Computed values

When tetragonal Nb$_{5}$Si$_{4}$ (P4$_{1}$2$_{1}$2) is calculated with r2SCAN, the volume is 16 Å3/atom. We ran r²SCAN+U on SrLaMn2O6 (half-doped LSMO) (I-42m, #121) and found that its volume is 12 Å3/atom. When tetragonal ordered LaRh$_{2}$Sn$_{1.5}$Ge$_{0.5}$ (P$\bar{4}$m2) is calculated with r2SCAN, the volume is 21 Å3/atom. When tetragonal V$_{8}$Ag (I4/mmm) is calculated with PET-MAD-S 1.6 (machine-learned potential), the volume is 14 Å3/atom. When hexagonal ordered RbCdSb$_{0.5}$P$_{0.5}$ (P$\bar{6}$m2) is calculated with r²SCAN+rVV10, the volume is 33 Å3/atom. When orthorhombic Ba$_{3}$AuAl$_{4}$ (Pmmn) is calculated with r2SCAN, the volume is 32 Å3/atom. When trigonal Ca$_{3}$Rh$_{2}$H$_{12}$ (P$\bar{3}$m1) is calculated with r2SCAN, the volume is 10 Å3/atom. We ran HSE06 on cubic SbB$_{3}$O$_{6}$ (P2$_{1}$3) and found that its volume is 40 Å3/atom.